HSE06+SOC run on BaLiPO4 (space group P31c, No. 159), hole-type charge carriers finished: Seebeck coefficient α for a doping density of 1e+18/cm³ at 600 K = 772 μV K⁻¹, Seebeck coefficient α for a doping density of 1e+19/cm³ at 600 K = 574 μV K⁻¹, Seebeck coefficient α for a doping density of 1e+20/cm³ at 600 K = 377 μV K⁻¹, Seebeck coefficient α for a doping density of 1e+21/cm³ at 600 K = 189 μV K⁻¹
DFT (r2SCAN) run on PdEu (space group Cmcm, No. 63) finished: absolute value of eQV_zz/h at the palladium nucleus = 96.6 MHz, highest nuclear quadrupole resonance frequency of palladium = 28.4 MHz
r2SCAN+rVV10 run on SrMg(110)/polar orthorhombic ZrO2(110) finished: minimum interfacial distance = 1.95 Å, interface dipole (ID) = 0.594 eV
DFT (r2SCAN) run on BaLi2AsP (space group I4mm, No. 107) finished: mean κ_lat (T = 300 K) = 4.891 W/m·K, in-plane (⊥ c) lattice thermal conductivity at room temperature = 5.326 W/m·K, κ_L,c(300 K) = 4.019 W/m·K, orientation-averaged phonon thermal conductivity at room temperature for isotopically pure material = 4.980 W/m·K
hybrid DFT (HSE06) run on KRb3As2O5 (space group Cm, No. 8) finished: calculated E_g (direct) = 4.65 eV, calculated E_gap with SO coupling = 4.63 eV
Boltzmann equation in r2SCAN+rVV10 run on ordered CdTe0.75Se0.25 (space group P-43m, No. 215) finished: off-diagonal fraction κ_OD/κ_L at room temperature (BTE, r2SCAN) = 4.01 %, ratio of κ_L in the most conductive direction to that in the least conductive at room temperature (Boltzmann transport, r²SCAN) = 1.00, minimum over directions of the lattice thermal conductivity κ_l at room temperature from r2SCAN Boltzmann transport = 3.36 W/m·K, average phonon broadening relative to mode frequency at room temperature from the BTE with the r2SCAN functional = 3.09 %, κ_l,avg (300 K, phonon BTE, r2SCAN) = 3.36 W/m·K
DFT (r2SCAN) run on Au2Ca2Sr (space group P4/mbm, No. 127) finished: partial DOS of Sr 4d states at E_F per eV and Sr atom = 1.12, partial DOS of Ca 3d states at E_F per eV and Ca atom = 0.55, partial DOS of Au 5d states at E_F per eV and Au atom = 0.053
DFT (r2SCAN) run on ScMn2Pd5 (space group I4/mmm) finished: cell volume per atom = 15 Å³ per atom
DFT (r2SCAN) run on Ti2ZrSb (space group Cmcm, No. 63), 121Sb Mössbauer effect finished: isomeric shift of Sb referred to InSb = 2.35 mm/s, nuclear quadrupole coupling constant of antimony = -0.64 mm/s, Sb-site V_zz = 1.45 ×10²¹ V/m², Sb-site field-gradient asymmetry parameter = 0.03
DFT (r2SCAN) run on PrOs4B4 (space group P42/n), (100) surface, ending in half a plane of Pr over Os finished: electron work function = 3.5 eV
DFT (r2SCAN) run on Hf2ZrNi4P4 (space group Pm) finished: cell volume per atom = 15 Å³ per atom
DFT (r2SCAN) run on KLiMnSe2 (space group I-4m2) finished: VB1–VB2 splitting in the spin channel of the VBM = 0.61 eV